Computed values

With r²SCAN, we obtain for tetragonal YFe$_{2}$B$_{2}$ [I4/mmm] a net magnetic moment of 0.59 μB/atom.

Calculations on orthorhombic ScPtZn$_{2}$ [Pmmn] with r²SCAN yield a net magnetic moment of 0.00 μB/atom.

Calculations on triclinic Ni$_{2}$PdSe$_{4}$ [P$\bar{1}$] with r²SCAN yield a net magnetic moment of 0.00 μB/atom.

With TASK, we obtain for orthorhombic PuIn$_{2}$ [Cmmm] (remark: not the ground state) a net magnetic moment of 0.00 μB/atom.

In the lab, Th2Fe7 (P63/mmc) shows a saturation moment per atom of 1.07 μB (Ce2Ni7 type, 0 K). With r²SCAN, we obtain for α-Th$_{2}$Fe$_{7}$ [P6$_{3}$/mmc] a net magnetic moment of 1.71 μB/atom.

With HSEsol, we obtain for rhombohedral Ga$_{3}$RhO$_{6}$ [R3] a net magnetic moment of 0.00 μB/atom.

Calculations on orthorhombic UAu$_{2}$ [Cmcm] with PBEsol+SOC yield a net magnetic moment of 0.69 μB/atom.

With r²SCAN, we obtain for monoclinic Ti$_{4}$Ta$_{4}$Nb$_{3}$ [C2/m] a net magnetic moment of 0.00 μB/atom.

With HSE, we obtain for ScTiCu [Cmmm] (remark: doubtful) a net magnetic moment of 0.30 μB/atom.

With r2SCAN+rVV10, we obtain for monoclinic Rb$_{2}$SrNpTe$_{4}$ [P2/m] a net magnetic moment of 0.00 μB/atom.

Calculations on NaB3C2N2 [Pm] with r2SCAN+rVV10 yield a net magnetic moment of 0.00 μB/atom.

With r²SCAN, we obtain for monoclinic CuScSe$_{2}$ [C2/m] a net magnetic moment of 0.00 μB/atom.